First-principles data

1. V$_2$Nb$_2$Ge$_3$ (R$\bar{3}$m, No. 166): DFT (PBEsol) E$_f$ 0.01 eV/atom
2. anti-CdI2-type W$_2$C: optB88-vdW DOS near E$_F$ (about ±0.2 eV) 0.507 states/eV per atom, average band velocity magnitude at E$_F$ 6.592 10⁵ m/s
3. NbCu2Al (Fm-3m): DFT (PBEsol) volume per atom 13.8 Å³/atom
4. Mg$_3$MoN$_4$ (Fmm2, No. 42): DD-RSH-CAM with spin-orbit coupling theoretical E$_g$^dir − E$_g$ (DD-RSH-CAM) 0.06 eV
5. amorphous Fe71B23Ge6: DFT (r2SCAN) (remark: a learned potential made the glass) density ρ 7.315 g/cm³, average CN 11.89, mean bond length ⟨d⟩ 2.460 Å, formation energy 0.002 eV/atom
6. Y3Mg2Ir2PdZn (Amm2), (011) surface, ending in half a plane of Mg over Ir: DFT (r2SCAN) work function 3.63 eV
7. Na$_3$MoO$_3$N (Pmn2$_1$, No. 31): DFT (r2SCAN) n (E ∥ a) 1.626, refractive index for light polarized along the b axis 1.610, refractive index n$_c$ (E ∥ c) 1.722
8. thortveitite-type In$_2$Si$_2$O$_7$: hybrid DFT (HSE06) theoretical smallest direct band-gap energy E$_g$,dir 4.82 eV, theoretical SOC-corrected band gap 4.75 eV, density ρ 5.01 g/cm³, E$_{hull}$ (compound itself excluded from the hull) -12 meV/atom; vs observed: density 5112 kg/m³
9. a-Nb$_2$O$_5$, oxygen self-interstitial ($\mathrm{O_{i}}$): hybrid DFT (HSE06) (remark: this method failed its lab check; a learned potential made the glass) SD of the (+1/0) level above E$_V$ over sites 0.23 eV, SD of the (0/-1) level above E$_V$ over sites 0.34 eV, SD of the (-1/-2) level above E$_V$ over sites 0.13 eV, SD of the (0/-2) level above E$_V$ over sites 0.21 eV
10. LaRu2GeP (I4mm), (101) surface, ending in La over Ru: DFT (r2SCAN) work function 2.45 eV
11. C28H24Co2N6O12 (P-1): r2SCAN+rVV10 n(N 2p) per atom summed over filled states 3.6, mean energy of the filled nitrogen 2p states measured from the valence band edge -6.16 eV, n(H 1s) per atom summed over filled states 0.6, mean energy of the filled hydrogen 1s states measured from the valence band edge -6.97 eV, n(Co 3d) per atom summed over filled states 7.3, mean energy of the filled cobalt 3d states measured from the valence band edge -1.70 eV
12. YPd$_2$ZnGa$_2$ (10$\bar{1}$0) (P$\bar{3}$m1, No. 164), thickness t = 11.0 Å: r2SCAN+SOC (remark: doubtful: it includes the strain energy of another functional's geometry) surface energy γ 1.58 J/m2
13. Ag3Bi2GeTe6 (C2/m): r2SCAN+rVV10 PDOS(E$_F$) of silver 4d orbitals per eV per atom of Ag 0.090, PDOS(E$_F$) of bismuth 6s orbitals per eV per atom of Bi 0.063, PDOS(E$_F$) of bismuth 6p orbitals per eV per atom of Bi 0.060, PDOS(E$_F$) of germanium 4s orbitals per eV per atom of Ge 0.22, PDOS(E$_F$) of germanium 4p orbitals per eV per atom of Ge 0.053, PDOS(E$_F$) of tellurium 5s orbitals per eV per atom of Te 0.007
14. Ag2Au5Al3 (C2/c): DFT (r2SCAN) Fermi-level DOS including spin-orbit effects 0.22 per eV per atom
15. clinopyroxene CaZnGe2O6 (C2/c), at 300 K: DFT (r2SCAN) lattice thermal conductivity 4.1 W/m·K, lattice thermal conductivity without isotope scattering 4.2 W/m·K, lattice thermal conductivity of a polycrystal with 100 nm grains 3.2 W/m·K, phonon thermal diffusivity D$_{ph}$ 1.6 mm²/s, C$_V$ per unit volume 2.61 MJ/(m³ K), C$_v$-weighted anharmonic phonon linewidth as % of frequency 2.4
16. Ca$_2$Pd$_2$Ge (Fdd2, No. 43): HSE06 + spin-orbit coupling ratio of electrical conductivity to relaxation time at 300 K without doping 41 ×10¹⁸ per Ω m s, ratio of electrical conductivity to relaxation time at 600 K without doping 53 ×10¹⁸ per Ω m s, ratio of electrical conductivity to relaxation time at 900 K without doping 65 ×10¹⁸ per Ω m s
17. Na$_8$Ga$_2$O$_7$ (P2$_1$/c, No. 14), oxygen self-interstitial ($\mathrm{O_{i}}$), growth conditions giving the lowest defect formation energy: r2SCAN with HSE06 band edges formation energy ΔE$_f$ with the Fermi level at the center of the bandgap 1.26 eV
18. KAg$_2$SbS$_4$ (I$\bar{4}$2m, No. 121): r2SCAN+rVV10 conduction-band effective mass 0.28 mₑ
19. Sc2RhPt (P4/mmm): r2SCAN+rVV10 E$_f$ -1.19 eV/atom
20. Sm$_5$Ir$_2$Tl (001) (I4/mcm, No. 140): DFT (r2SCAN) surface energy γ 0.79 J/m2
21. Sc2BiSb (R-3m): DFT (r2SCAN) density ρ 6.65 g/cm³, E$_{hull}$ (compound itself excluded from the hull) 9 meV/atom, E$_{coh}$ per atom 4.20 eV/atom, density of states at the Fermi energy 0.15 per eV per atom
22. Ba2AmTaO6 (R-3): DFT (r2SCAN) nearest-neighbour Ta–O distance 2.00 Å, nearest-neighbour Am–O distance 2.33 Å, nearest-neighbour Ba–O distance 2.75 Å
23. cubic Si(100)/C54 RuAl$_2$(001) heterointerface: r2SCAN+rVV10 with HSE06 band edges ΔE$_v$ (Si relative to RuAl$_2$) -0.736 eV, ΔE$_c$ (Si relative to RuAl$_2$) -0.214 eV
24. Sc3PbO (Pm-3m): r2SCAN+rVV10 rigidity modulus 32 GPa, Young's modulus (Y) 87 GPa
25. Na$_6$MnO$_4$ (P6$_3$mc, No. 186), for T = 300 K: r2SCAN+U phonon frequency at which cumulative κ$_{lat}$ reaches 50% of the total 49 cm-1, phonon frequency at which cumulative κ$_{lat}$ reaches 90% of the total 182 cm-1
26. Ca2Ir5B4 (Fmmm): DFT (r2SCAN) rigidity modulus 109 GPa, Young's modulus (Y) 278 GPa, Poisson ratio 0.27, density ρ 11.8 g/cm³, hydrostatic bulk modulus 200 GPa, universal elastic anisotropy index 0.23
27. Y4N2SeS2 (C2/m), at 300 K: DFT (r2SCAN) median mean free path of heat-carrying phonons 47 nm, v$_{median}$ of heat-carrying phonons 2.8 km/s, median lifetime of heat-carrying phonons 15 ps
28. ordered GaP$_{0.75}$As$_{0.25}$ (P3m1, No. 156), (11$\bar{2}$0) plane strained biaxially by +0.5%: PBEsol+D3(BJ) volume per atom 20.8 Å³/atom
29. C$_6$H$_4$Cl$_2$N$_2$NiO (P2/c, No. 13): r2SCAN+rVV10 largest phonon frequency in the Brillouin zone 3227 cm-1, average phonon frequency 901 cm-1, Debye temperature from the mean phonon frequency 1729 K, width of the largest phonon bandgap 1535 cm-1, zero-point vibrational energy (ZPVE) 167.6 meV/atom, mass-specific isochoric heat capacity at 298 K 0.755 J g⁻¹ K⁻¹
30. PrMn$_2$Si$_2$ (101) (I4/mmm, No. 139), half a plane of Pr termination above Mn: DFT (r2SCAN) surface energy γ 1.63 J/m2
31. Pt$_8$Ge (I4/mmm, No. 139): PET-MAD-S 1.6 (machine-learned potential) bulk modulus 207 GPa
32. Pt$_2$TiS$_6$ (C2/m, No. 12): hybrid DFT (HSE06) theoretical smallest direct band-gap energy E$_g$,dir 1.42 eV, theoretical SOC-corrected band gap 1.37 eV, theoretical lowest direct bandgap including spin-orbit interaction 1.39 eV